{"formula": "Mn3Si2Te6", "sg": "P-31c", "xc": "DFT-PBEsol", "remark": "not the ground state", "cell volume (Z = 2) [Å³]": 550.5}
{"formula": "Pt7Bi", "sg": "Fm-3m", "xc": "DFT (r2SCAN)", "cell volume (Z = 4) [Å³]": 523.5, "volume per atom [Å³]": 16.36}
{"formula": "perovskite YTiO3", "xc": "r²SCANh", "cell volume (Z = 4) [Å³]": 229.6, "volume per atom [Å³]": 11.48}
{"formula": "Ca2AgZn3", "sg": "R-3m", "xc": "MACE-MPA-0 (machine-learned potential)", "cell volume (hexagonal axes) [Å³]": 376.9, "number of formula units Z": 3}
{"formula": "Cu2GaAlS4", "sg": "Ama2", "xc": "DFT-PBEsol", "remark": "doubtful: it relaxed to a cell whose proportions differ from the given one's by over 8%", "cell volume (32 atoms) [Å³]": 582.6}
{"formula": "Zn2TeSe", "sg": "Cm", "xc": "Stillinger-Weber (force field)", "cell volume [Å³]": 530.6, "number of formula units Z": 4}
{"formula": "rock-salt ScP", "sg": "Fm-3m", "xc": "DFT-PBE", "cell volume (Z = 4) [Å³]": 149.9}
{"formula": "IrCoNi2Si4", "sg": "Pm", "xc": "GFN1-xTB (tight binding)", "remark": "doubtful: it relaxed to a cell whose proportions differ from the given one's by over 8%", "cell volume (Z = 1) [Å³]": 110.0}
{"formula": "NbIrTiAl", "sg": "F-43m", "xc": "DFT (LDA)", "remark": "not the ground state; doubtful", "cell volume [Å³]": 239.5, "number of formula units Z": 4}
{"formula": "NaLi2Te3", "sg": "P-62m", "xc": "DFT (LDA)", "cell volume [Å³]": 316.0, "number of atoms in the cell": 12}
{"formula": "Cs2TiF6", "sg": "P-3m1", "xc": "PET-OMat-S+D3(BJ) (machine-learned potential)", "cell volume [Å³]": 169.6, "number of formula units Z": 1}
{"formula": "PtNi4", "sg": "I4/m", "xc": "PET-OMat-S (machine-learned potential)", "cell volume (10 atoms) [Å³]": 118.4}
{"formula": "KTlZnCl6", "sg": "P312", "xc": "r²SCAN+rVV10", "cell volume [Å³]": 248.7, "number of formula units Z": 1}
{"formula": "Cs2SeBr6", "sg": "Fm-3m", "xc": "r²SCAN+rVV10", "cell volume [Å³]": 1218, "number of atoms in the cell": 36}
{"formula": "AuAg2Cd", "sg": "Fm-3m", "xc": "PET-OMAD-S (machine-learned potential)", "cell volume (Z = 4) [Å³]": 278.1}
{"formula": "Ti6Al3C2N", "sg": "Cm", "xc": "MACE-MPA-0 (machine-learned potential)", "cell volume (Z = 2) [Å³]": 327.1, "volume per atom [Å³]": 13.63}
{"formula": "NaCdAs", "sg": "F-43m", "xc": "DFT (r2SCAN)", "cell volume (Z = 4) [Å³]": 281.0}
{"formula": "ZrGe2O6", "sg": "C222", "xc": "rigid-ion Morse (force field)", "cell volume (Z = 2) [Å³]": 364.1}
{"formula": "Rh21Ni2Pt", "sg": "Immm", "xc": "PET-OMat-S (machine-learned potential)", "cell volume [Å³]": 666.5, "number of formula units Z": 2}
{"formula": "SmNi2B2", "sg": "C2/c", "xc": "DFT (r2SCAN)", "cell volume (Z = 4) [Å³]": 247.8, "volume per atom [Å³]": 12.39}
{"formula": "NiPSe", "sg": "Pmn21", "xc": "DFT (LDA)", "cell volume [Å³]": 90.31, "number of atoms in the cell": 6}
{"formula": "Hf", "sg": "P6/mmm", "xc": "DFT-PBE", "cell volume (3 atoms) [Å³]": 66.67}
{"formula": "LiOsO3", "sg": "R-3c", "xc": "r²SCAN+D3(BJ)", "cell volume (hexagonal axes) [Å³]": 290.6, "number of atoms in the cell": 30}
{"formula": "GaScO3", "sg": "R3c", "xc": "DFT-PBEsol", "cell volume (hexagonal axes) [Å³]": 318.6, "number of atoms in the cell": 30, "volume per atom [Å³]": 10.62}